Calculated properties

SrH₂ (Fm3̄m) was studied in r2SCAN+rVV10, where its cell volume V equals 198.7 Å³ and its number of formula units Z equals 4.

Within PET-OMAD-S (machine-learned potential), SrNbSb₂ (R3̄m) is found to have a cell volume V (hexagonal axes, 12 atoms) of 323.4 Å³.

Ba₃NiTe₄ (Pmmm) was studied in r²SCAN, where its cell volume V (8 atoms) equals 305.3 Å³ and its volume per atom equals 38.16 Å³.

Within r²SCAN, Ga4Al2N3P3 (P3m1) is found to have a cell volume V of 182.4 Å³, a number of formula units Z of 1 and a volume per atom of 15.20 Å³.

ScWAs₃ (P1) was studied in r2SCAN+rVV10, where its cell volume V equals 1491 Å³ and its number of formula units Z equals 16.

Within HSE06, MnVB₆ (Cm) is found to have a cell volume V of 121.2 Å³ and a number of atoms in the cell of 16.

Pb₂HfZrO₆ (Fm3̄m) was studied in PBE, where its cell volume V equals 582.7 Å³ and its number of formula units Z equals 4.

La₂O₂Te (P3̄m1) was studied in PBEsol, where its cell volume V equals 109.2 Å³ and its number of atoms in the cell equals 5.

IrNb₉Se₂₀ (P1̄) was studied in r2SCAN+rVV10, where its cell volume V equals 669.6 Å³ and its number of formula units Z equals 1.

Fr₂Pd₃Te₄ (Fmmm) was studied in PET-MAD-S 1.6 (machine-learned potential), where its cell volume V equals 1290 Å³ and its number of atoms in the cell equals 36.

Within PBE, NbW₂Ta (P2/m) is found to have a cell volume V of 67.92 Å³ and a number of formula units Z of 1.

KTlInTiCl₆ (R3) was studied in vdW-DF, where its cell volume V (hexagonal axes) equals 926.6 Å³, its number of formula units Z equals 3 and its volume per atom equals 30.89 Å³.